Q: What does r2SCAN give for Al1 Si1 U1 in P6₃/mmc?
A: The magnetic moment is 0.00 μB per formula unit.

Task: estimate the LDA result for zircon-type europium orthovanadate.
Answer: magnetic moment 6.0 μB per formula unit

Q: What does r2SCAN give for HfZrS2 in P63/mmc?
A: The total magnetic moment per formula unit is 0.00 μB.

Q: What does r2SCAN give for Co1 Cu2 in P3̄m1?
A: The total spin moment per formula unit is 1.73 μB.

Task: estimate the r2SCAN result for PbIr2S4 in Fd-3m.
Answer: magnetic moment per formula unit 0.00 μB

Q: What does r2SCAN give for A15 Mo3Al in Pm-3n?
A: The net magnetic moment is 0.00 μB/formula unit.

Q: What does r2SCAN give for FeCo4Ni8 in C2/m?
A: The total spin moment is 15.85 μB per formula unit.

Q: What does r2SCAN give for Ca2 O8 Sn3 in C2/m?
A: The magnetic moment per formula unit is 0.00 μB.

Task: estimate the r2SCAN+rVV10 result for Cs1 Cu1 I3 Na1 in Cmcm.
Answer: magnetic moment 0.00 μB/formula unit

Task: estimate the vdW-DF-cx result for Rb2Sr8Te9 in R-3m.
Answer: magnetic moment 0.00 μB/formula unit

Task: estimate the r2SCAN result for B1 rubidium fluoride.
Answer: total magnetic moment 0.00 μB/formula unit

Q: What does r2SCAN+rVV10 give for thallium tin trichloride in Pnma?
A: The net magnetic moment is 0.00 μB/formula unit.

Q: What does r2SCAN give for Al2 Dy1 La5 in P2₁/m (remark: 4f moments left out)?
A: The net magnetic moment is 0.00 μB/formula unit.

Q: What does PBE give for defect pyrochlore RbNiCrF₆ in Imma?
A: The total magnetic moment per formula unit is 1.00 μB.

Task: estimate the r2SCAN result for CsMn2Au4Zn2 in C2/m.
Answer: magnetic moment 0.00 μB per formula unit

Task: estimate the r2SCAN result for Ga2AlP3 in P3m1.
Answer: total magnetic moment 0.00 μB per formula unit

Q: What does r2SCAN give for Ca1 Cl3 Cs1 F18 in P3?
A: The net moment per formula unit is 0.00 μB.

Task: estimate the r2SCAN result for Cu6 Ni1 Zn8 in P3̄m1.
Answer: magnetic moment 0.00 μB per formula unit

Task: estimate the r2SCAN+U result for chromium(II) fluoride in P2₁/c.
Answer: net moment per formula unit 4.00 μB

Q: What does r2SCAN give for Li1 Lu1 O4 Ti1 in Pnma?
A: The total magnetic moment is 0.00 μB per formula unit.

Q: What does HSE06 give for Ge4 K10 S16 Se1 Zn4 in R3m?
A: The net moment per formula unit is 0.00 μB.

Q: What does PBEsol give for Cu3 S8 in R3̄?
A: The net moment per formula unit is 0.00 μB.

Task: estimate the r2SCAN result for Co17 Hf2 in R3̄m.
Answer: net moment per formula unit 27.58 μB

Task: estimate the r2SCAN result for Fe1 Ga1 Li1 Nb1 in F4̄3m.
Answer: M_tot per f.u. 1.0 μ_B

Task: estimate the r2SCAN result for Y5SiSe4 in I4/m.
Answer: net moment 0.00 μB/formula unit

Q: What does r2SCAN give for Cu1 Ni1 Th1 in P6₃/mmc?
A: The net magnetic moment is 0.00 μB/formula unit.

Q: What does HISS give for Dy1 O8 V2 Y1 in I4̄m2 (remark: another spin order may be lower)?
A: The total magnetic moment is 5.00 μB per formula unit.

Q: What does r2SCAN give for cesium germanium bromide in Cmc2₁?
A: The net moment per formula unit is 0.00 μB.

Q: What does r2SCAN+D4 give for Au1 Cu2 Te3 in Cmcm?
A: The magnetic moment per formula unit is 0.00 μB.

Q: What does r2SCAN give for CaCu2Au4 in I4/mmm?
A: The net magnetic moment is 0.00 μB/formula unit.

Task: estimate the PBEsol result for Cr1 F6 Zn1 in R3̄.
Answer: total spin moment 2.0 μB/formula unit

Task: estimate the HSE06 result for antifluorite Rb2Se in Fm-3m.
Answer: net moment 0.00 μB/formula unit